Simulation summary

Calculations on ZrSi on 3C-SiC (001) with r2SCAN yield an interface energy of 2.31 J/m².

With r2SCAN, we obtain for LaIr₅ on N-terminated diamond (001) an interface energy of 4.03 J/m².

Calculations on TaPt₃ on ZnTe (110) with r2SCAN yield an interface energy of 1.25 J/m².

Calculations on CoAs on 4H-SiC (0001) with r2SCAN yield an interface energy of 1.39 J/m².

Calculations on Nb₃Ga₂ on GaSb (110) with r2SCAN yield an interface energy of 1.10 J/m².

Calculations on PdTe₂ on Ge (001) with r2SCAN yield an interface energy of 0.68 J/m².

With r2SCAN, we obtain for NbPt₂ on diamond (111) an interface energy of 3.22 J/m².

Calculations on Pt on AlN (0001̄) with r2SCAN yield an interface energy of 1.53 J/m².

Calculations on Ca on CdS (0001) with r2SCAN yield an interface energy of -5.09 J/m².

With r2SCAN, we obtain for Ru₂Si on Si (001), with segregated Sr an interface energy of -0.37 J/m².

With r2SCAN, we obtain for Ca₅Sb₃ on α-Ga₂O₃ (0001) an interface energy of -0.70 J/m².

With r2SCAN, we obtain for Cd on CdS (0001̄) an interface energy of 0.30 J/m².

Calculations on VSb2 on InP(110) with r2SCAN yield an interface energy of 0.82 J/m².

Calculations on PtIn₂ on GaN (0001̄) with r2SCAN yield an interface energy of 1.79 J/m².

Calculations on Pb on ZnSe (001) with r2SCAN yield an interface energy of 0.332 J/m².

Calculations on PdCoO₂ on InGaP₂ (001) with r2SCAN yield an interface energy of -1.65 J/m².

With r2SCAN, we obtain for VGe₂ on O-terminated diamond (111) an interface energy of -2.45 J/m².

With r2SCAN, we obtain for Zn on GaP (110) an interface energy of 0.77 J/m².

Calculations on Pt₃Ga on AlGaN₂ (0001) with r2SCAN yield an interface energy of 0.73 J/m².

With r2SCAN, we obtain for Ni₃B on 4H-SiC (0001) an interface energy of 1.38 J/m².

Calculations on TiIr on F-terminated diamond (110) with r2SCAN yield an interface energy of -3.78 J/m².

With r2SCAN, we obtain for Re on SiGe(001) an interface energy of 1.24 J/m².

With r2SCAN, we obtain for Cu on CdS(10-10) an interface energy of 1.00 J/m².

With r2SCAN, we obtain for TaRh3 on 3C-SiC(001) an interface energy of 1.55 J/m².